First-principles data

Compound  Space group  System  Functional  Remark  Magnetization M [μ_B/atom]
strontium iridium oxide (Sr4IrO6)  R-3c  -  optB88-vdW  doubtful: the smearing may have much effect on the result  0.0
intermetallic CoPt8  I4/mmm  +1.5% biaxial strain in the (001) plane, other dimensions held  r²SCAN  -  0.5
aluminium antimonide  P42/mnm  -  r2SCAN+rVV10  -  0.0
Al9O3N7  R3m  -  r²SCAN  -  0.0
magnesium beryllium telluride (MgBe2Te3)  Cc  -  r2SCAN+rVV10  -  0.0
cesium copper telluride (Cs2Cu4Te9)  R3  -  r2SCAN+rVV10  -  0.0
LaSc2  P-3m1  -  r²SCAN  -  0.2
intermetallic TiVMnFe  F-43m  -  r²SCAN  -  0.3
CuIn3P2Se2  P-4m2  -  r2SCAN+rVV10  -  0.0
manganese aluminum  P4/mmm  +3% uniaxial strain along [110], other dimensions held  OFR2  -  1.2
manganese rhodium sulfide (MnRhS4)  P21/c  -  r²SCAN  -  0.0
potassium copper manganese bromide (KCuMn2Br8)  P-3  -  r2SCAN+U+rVV10  -  0.7
copper chromium telluride (Cu2CrTe3)  C2/m  -  r²SCAN  -  0.0
FePt4AgGa2  P4/mmm  -  LDA  not the ground state  0.4
intermetallic Cr2Co3Ni3  Pmmm  -  r²SCAN  -  0.2
lanthanum silver chloride (La2Ag5Cl12)  P-1  -  r2SCAN+rVV10  -  0.0
HfTi5Pd6  Cmmm  -  r²SCAN  -  0.0
V2Sn3S2Se8  P3m1  on the lattice of Ta2Sn3S2Se8  TASK  -  0.1
epsilon-cobalt monosilicide  -  -  r²SCAN  -  0.0
CsNpTiTe5  Pmma  -  r2SCAN+rVV10  -  0.0
Ni2CoSn  F-43m  -  SCAN  -  0.5
Sr4FeO6  C2/c  -  r²SCAN  -  0.0
Ca3Sb  I-4  -  r²SCAN  -  0.0
MnPt  P4/mmm  -  r²SCAN  -  0.0
intermetallic CrCu5  C2/m  -  PBEsol+SOC  -  0.0
Mo2O3  P4/mbm  -  r2SCAN+rVV10  -  0.0
intermetallic ScMnPt2  P4/mmm  -  TM  -  1.0
niobium vanadium nitride (Nb3VN4)  P63/mmc  -  r²SCAN  the magnetic order is undecided  0.0
vanadia  P4/n  -  r2SCAN+U  -  0.0
RuBrCl2  Ama2  -  r2SCAN+rVV10  -  0.1
titanium triselenide  Pcca  -  rev-vdW-DF2  -  0.0
manganese titanium nitride (Mn4TiN5)  I4/mmm  -  r²SCAN  -  0.0